Computed values

Crystal	Space group	Case	Functional	Result
NbFeGe	Pnma	double counting: fixed, kelvin: 600	PBEsol+DMFT at 600 K with a fixed double counting	minimum of the magnetic-ion character at the VBM and at the CBM (DMFT, 0 if gapless or if the gap is set by a wide band) 0.00 %
Ta4Nb4Ru	I4/mmm	-	PBEsol+DMFT at 600 K with a fixed double counting	minimum of the magnetic-ion character at the VBM and at the CBM (DMFT, 0 if gapless or if the gap is set by a wide band) 0.00 %
Fe2B7	Pbam	-	PBEsol+DMFT at 600 K with a fixed double counting	minimum of the magnetic-ion character at the VBM and at the CBM (DMFT, 0 if gapless or if the gap is set by a wide band) 0.00 %; site-averaged persistent magnetic moment μ_Fe in DMFT 0.35 μB
CrS	P42/mmc	double counting: following, kelvin: 600	PBEsol+DMFT at 600 K	minimum of the magnetic-ion character at the VBM and at the CBM (DMFT, 0 if gapless or if the gap is set by a wide band) 54 %
tetragonal PdO	P42/mmc	-	PBEsol+DMFT at 600 K	minimum of the magnetic-ion character at the VBM and at the CBM (DMFT, 0 if gapless or if the gap is set by a wide band) 0.00 %
V3GeN	Cmcm	-	PBEsol+DMFT at 600 K with a fixed double counting	minimum of the magnetic-ion character at the VBM and at the CBM (DMFT, 0 if gapless or if the gap is set by a wide band) 0.00 %
ZrCr2	Cmcm	-	PBEsol+DMFT at 600 K with a fixed double counting	minimum of the magnetic-ion character at the VBM and at the CBM (DMFT, 0 if gapless or if the gap is set by a wide band) 0.00 %
La2Mn3IrSi4	P-4m2	-	r2SCAN+DMFT at 600 K with a fixed double counting	minimum of the magnetic-ion character at the VBM and at the CBM (DMFT, 0 if gapless or if the gap is set by a wide band) 0.00 %; site-averaged persistent magnetic moment μ_Mn in DMFT 2.48 μB